Calculations on L12 Cu3Au in Pm-3m with r²SCAN, for its lowest face yield an E$_{surf}$ of 1.33 J/m² and a work function Φ of 4.89 eV.

Calculations on Ba$_2$TiSnO$_6$ in Fm-3m, #225 with r²SCAN, for its lowest face yield an E$_{surf}$ of 1.19 J/m² and a surface ionisation potential (IP) of the facet of 6.03 eV.

With r²SCAN+rVV10, for its lowest face, we obtain for Na$_2$Sr$_3$LaCuZn$_4$Si$_5$ in R3m, #160 an E$_{surf}$ of 0.25 J/m² and a work function Φ of 1.74 eV.